When Cd4PbS3Se2 (space group Imm2) is calculated with DFT-r2SCAN, the crystallographic density D_x is 5.286 g/cm^3, the average distance from each atom to its closest neighbor is 2.595 angstrom, the lattice parameter along the a axis is 4.277 angstrom, the cell parameter along the b axis is 21.86 angstrom, the cell length c is 6.123 angstrom and the Pb-site bond length averaged over the 4 nearest neighbours is 2.848 angstrom.